Computed values

Formula, Space group, Method, Remark, Mixing enthalpy with respect to Cm MgPb3S3Se and Cm MgPb3Te3Se [meV/atom]
triclinic MgPb3TeS2Se, P1, Hartree-Fock, doubtful: it includes the strain energy of another functional's geometry, 41.79